rutile ZnF2 in P42/mnm
functional: r2SCAN+rVV10
compression modulus: 120 GPa
measured: bulk modulus = 105 GPa